{"compound": "Sr₂SbBr", "space_group": "R3̄m, #166", "method": "r2SCAN+rVV10", "crystallographic density D_x [g/cc]": 4.33, "E_compound − E_competing phases [meV atom⁻¹]": 45, "atomization energy per atom [eV/atom]": 3.74}
{"compound": "SnSi3O8", "space_group": "Immm", "method": "PBEsol", "crystallographic density D_x [g/cc]": 5.122, "average nearest-neighbor distance [Å]": 1.804, "unit-cell parameter a [Å]": 5.661, "unit-cell edge length b [Å]": 6.058, "c-axis lattice parameter [Å]": 6.257, "average bond length from Sn to its 6 closest atoms [Å]": 1.998}
{"compound": "LaOs₂Be₂C", "space_group": "P4/mmm, #123", "method": "r²SCAN", "crystallographic density D_x [g/cc]": 10.35, "atomization energy per atom [eV/atom]": 6.10, "density of states at the Fermi level [per eV per atom]": 0.42}
{"compound": "YAgAs", "space_group": "P4/nmm, #129", "method": "r²SCAN", "crystallographic density D_x [g/cc]": 6.82, "E_compound − E_competing phases [meV atom⁻¹]": 88, "atomization energy per atom [eV/atom]": 4.41, "density of states at the Fermi level [per eV per atom]": 0.26}
{"compound": "KCu₃S₃", "space_group": "P6̄2m, #189", "method": "r²SCAN", "crystallographic density D_x [g/cc]": 2.78, "E_compound − E_competing phases [meV atom⁻¹]": 124, "atomization energy per atom [eV/atom]": 3.52, "density of states at the Fermi level [per eV per atom]": 0.50}
{"compound": "CsGeBr₃", "space_group": "Ama2, #40", "method": "r2SCAN+rVV10", "crystallographic density D_x [g/cc]": 3.93, "E_compound − E_competing phases [meV atom⁻¹]": 31, "atomization energy per atom [eV/atom]": 3.06}
{"compound": "Li₂CaTa₂O₇", "space_group": "Cmcm, #63", "method": "r²SCAN", "crystallographic density D_x [g/cc]": 6.36, "E_compound − E_competing phases [meV atom⁻¹]": 6, "atomization energy per atom [eV/atom]": 6.46}
{"compound": "NaMoSe2", "space_group": "P-1", "system": "no spin", "method": "r²SCAN", "crystallographic density D_x [g/cc]": 5.80, "atomization energy per atom [eV/atom]": 3.80}
{"compound": "BaSb₂Se₄", "space_group": "P2₁/c, #14", "method": "r2SCAN+rVV10", "crystallographic density D_x [g/cc]": 5.59, "E_compound − E_competing phases [meV atom⁻¹]": -19, "atomization energy per atom [eV/atom]": 3.60}
{"compound": "Cs₂Au₂ICl₅", "space_group": "Cmmm, #65", "method": "r2SCAN+rVV10", "crystallographic density D_x [g/cc]": 5.09, "E_compound − E_competing phases [meV atom⁻¹]": 11, "atomization energy per atom [eV/atom]": 2.94, "density of states at the Fermi level [per eV per atom]": 0.09}
{"compound": "LiTiVO4", "space_group": "Imma", "method": "r2SCAN+U", "crystallographic density D_x [g/cc]": 3.84, "E_compound − E_competing phases [meV atom⁻¹]": -5}
{"compound": "Na₂LiFeF₆", "space_group": "P2₁/c, #14", "method": "r2SCAN+U", "crystallographic density D_x [g/cc]": 3.33}
{"compound": "Nb₅Te₄", "space_group": "I4/m, #87", "system": "without spin polarization", "method": "r²SCAN", "crystallographic density D_x [g/cc]": 7.52, "atomization energy per atom [eV/atom]": 5.04, "density of states at the Fermi level [per eV per atom]": 0.259}
{"compound": "Ti₂N₂Se", "space_group": "Immm, #71", "method": "r2SCAN+rVV10", "crystallographic density D_x [g/cc]": 4.63, "atomization energy per atom [eV/atom]": 5.99}
{"compound": "AgCuCl₄", "space_group": "P2/c, #13", "method": "r2SCAN+D4", "crystallographic density D_x [g/cc]": 3.79, "density of states at the Fermi level [per eV per atom]": 0.47}
{"compound": "Rb2InAlF6", "space_group": "Cm", "method": "r2SCAN+rVV10", "crystallographic density D_x [g/cc]": 4.19, "atomization energy per atom [eV/atom]": 4.51}